In4BiSb2Se (#121)
functional: SevenNet-0 (machine-learned potential)
Debye temperature (elastic): 124.8 K

Ti4WCu3 (#123)
functional: GGA-PBEsol
Debye temperature (elastic): 346.4 K

Hf2GaC (#166)
functional: GGA-PBEsol
Debye temperature (elastic): 387.3 K

RaPbSe2 (#166)
functional: SOGGA
Debye temperature (elastic): 178.5 K